First-principles data

With r2SCAN+rVV10, we obtain for HeCs2PdI6 (No. 225) a total spin moment per formula unit of 0.00 μB. With HSE06 hybrid DFT, we obtain for MnNi4 (I4/m) a magnetic moment per formula unit of 6.92 μB.